First-principles data

| compound | space group | case | functional | remark | result |
|---|---|---|---|---|---|
| rhombohedral B$_6$C | R$\bar{3}$m | holes | r2SCAN+SOC | The undoped crystal's own electrons and holes change the coefficient by 10 μV/K or more up to 10²¹ per cm³ at 300 K, up to 10²¹ at 600 K and up to 10²¹ at 900 K, and the second set's often at heavier doping and lower temperature too. Those values hang on the overlap, and on giving electrons and holes the same relaxation time. r2SCAN can close a real gap | Seebeck coefficient α for a doping density of 1e+18/cm³ at 600 K 45 μV K⁻¹; Seebeck coefficient α for a doping density of 1e+19/cm³ at 600 K 46 μV K⁻¹; Seebeck coefficient α for a doping density of 1e+20/cm³ at 600 K 51 μV K⁻¹; Seebeck coefficient α for a doping density of 1e+21/cm³ at 600 K 72 μV K⁻¹ |
| Ba3Zn2Ge4 | C2/m | - | r2SCAN meta-GGA | - | EFG tensor eigenvalue V$_{zz}$ for Zn 7.39 ×10²¹ V/m²; EFG asymmetry parameter η at the Zn site 0.29; Zn quadrupolar coupling constant C$_Q$ (absolute value) 21.8 MHz; max. NQR freq. (Zn) 6.44 MHz |
| Cu2MgO4 | I41/amd | (103) surface | r2SCAN+U | - | specific surface energy 1.1 J m-2 |
| triclinic C$_{13}$H$_8$Cl$_4$N$_2$ | P$\bar{1}$ | - | r2SCAN+rVV10 | - | mean atomic volume 13 Å³ per atom |
| orthorhombic AuLaPtSr | Amm2 | - | r2SCAN meta-GGA | - | La quadrupolar coupling constant C$_Q$ (absolute value) 25.1 MHz; max. NQR freq. (La) 5.08 MHz |
| monoclinic Ge$_2$HfO$_7$Sr | C2 | - | r2SCAN meta-GGA | - | inverse volume compressibility 116 GPa |
| tetragonal SnTeY$_2$ | P4/mmm | - | r2SCAN+rVV10 | - | interband part of Im ε(ω) at a photon energy of 0.5 eV 24; interband part of Im ε(ω) at a photon energy of 0.75 eV 28; interband part of Im ε(ω) at a photon energy of 1 eV 18; interband part of Im ε(ω) at a photon energy of 1.25 eV 12; interband part of Im ε(ω) at a photon energy of 1.5 eV 10; interband part of Im ε(ω) at a photon energy of 2 eV 9.8 |
| monoclinic Ba$_2$BiS$_6$U | C2/m | - | r2SCAN+rVV10 shifted to the HSE06 gap | - | computed absorption threshold measured from the band-gap energy 0.39 eV; direct absorption edge (α = 10 μm⁻¹) 2.78 eV; direct absorption coefficient at 589 nm 0.00 per μm; ideal solar cell efficiency for a 0.5 μm thick absorber with direct absorption only 9.8 % |